DFT results

With r2SCAN+D4, we obtain for BiHgO3 [R3] a total magnetic moment per formula unit of 0.00 μB.
With r²SCAN, we obtain for InPt$_{2}$Hf$_{2}$As [I$\bar{4}$2d] a total spin moment per formula unit of 0.00 μB.
With r²SCAN, we obtain for RhRb$_{3}$O$_{4}$ [I4/mmm] a net moment of 4.0 μB/formula unit.
With r²SCAN, we obtain for RbBaScGe2O7 [P21/m] a total magnetic moment of 0.00 μB/formula unit.
With r²SCAN, we obtain for Al$_{2}$CaSiN$_{4}$ [P2$_{1}$] a magnetic moment of 0.00 μB per formula unit.
With r2SCAN+rVV10, we obtain for SnAc$_{3}$S$_{3}$ [R32] a net moment of 0.00 μB/formula unit.
With r²SCAN, we obtain for V4C2N [C2] a net moment of 0.00 μB/formula unit.
With PBEsol+U, we obtain for AlGd$_{3}$C [Pm$\bar{3}$m] (remark: other calculations of this phase find no net moment) a magnetic moment of 21.35 μB/formula unit.
Calculations on MoTaHfO$_{6}$ [P2$_{1}$/c] with r2SCAN+U+rVV10 yield a magnetic moment per formula unit of 0.00 μB.
Calculations on SnNiLaH [Pnma] with r2SCAN+rVV10 yield a total magnetic moment of 0.00 μB per formula unit.
Calculations on Cu$_{2}$MgSi$_{2}$ [I4/mmm] with PBEsol yield a net magnetisation per formula unit of 0.00 μB.
Calculations on BeNi$_{3}$Si$_{2}$ [P$\bar{3}$m1] with r²SCAN yield a total magnetization of 0.00 μB per formula unit.
Calculations on CdSiP2 [P-4m2] with r²SCAN yield a net magnetic moment of 0.00 μB/formula unit.
With r²SCAN, we obtain for CeNaSe$_{2}$ [R$\bar{3}$m] a total magnetic moment per formula unit of 0.00 μB.
Calculations on Co$_{4}$ZrSc$_{5}$ [P4/mmm] with r²SCAN yield a total magnetization of 0.00 μB per formula unit.
Calculations on Yb$_{2}$PdB$_{2}$O$_{6}$ [P$\bar{1}$] with r²SCAN yield a magnetic moment per formula unit of 0.00 μB.